Computed values

TaNbS$_{4}$ (P-3m1), 2/2 SL by rVV10 => electronic DOS in a window of about ±0.4 eV centered on the Fermi energy 0.523 states/eV per atom
PdSiTe (Pca21), +1% biaxial strain in the (100) plane by DFT (PBEsol) (remark: doubtful: the average over energy may be far from the value at the Fermi level itself, and can even change the other way) => electronic DOS in a window of about ±0.4 eV centered on the Fermi energy 0.210 states/eV per atom
SrScAg$_{2}$ (P4/mmm), Au-for-Ag substitution, site fraction 1/16 by r2SCAN meta-GGA => electronic DOS in a window of about ±0.4 eV centered on the Fermi energy 0.759 states/eV per atom
Ca$_{2}$MgPt$_{4}$Si$_{3}$ (P-4m2), neutral Si vacancy (5-fold site), supercell of 30 atoms by MS-B86bl => electronic DOS in a window of about ±0.4 eV centered on the Fermi energy 0.481 states/eV per atom
FeCoPt$_{2}$O$_{6}$ (Cmmm) by vdW-DF => electronic DOS in a window of about ±0.4 eV centered on the Fermi energy 0.500 states/eV per atom, spin polarisation in the vicinity of the Fermi level -78.57 %, maximum spin magnetic moment on a single atom 3.784 Bohr magnetons